* CrGaNbVO8 in Cm, monoclinic: GGA-PBEsol cell volume (24 atoms) 286.2 Å³
* GeSb2Se4 in R-3m, rhombohedral: GGA-PBEsol cell volume (hexagonal axes) 491.9 Å³, number of atoms in the cell 21
* FeB (iron monoboride) in Pnma, orthorhombic: PET-OMat-S (machine-learned potential) cell volume (8 atoms) 63.75 Å³
* AuCuIn8 in C222: MACE-MPA-0 (machine-learned potential) cell volume 495.8 Å³, number of atoms in the cell 20